At the r²SCAN+rVV10 level, melt-quenched amorphous BN (density 2.735 g/cm³) (remark: a learned potential made the glass) shows a pressure of 3.8 GPa.

According to r²SCAN+rVV10, Si74H20N6 glass (density 2.265 g/cm³) (remark: a learned potential made the glass) has a pressure of 2.7 GPa.

According to r²SCAN+rVV10, melt-quenched amorphous Si0.318C0.565N0.118:H (15 at.% H, density 2.221 g/cm³) (remark: a learned potential made the glass) has a pressure of -2.2 GPa.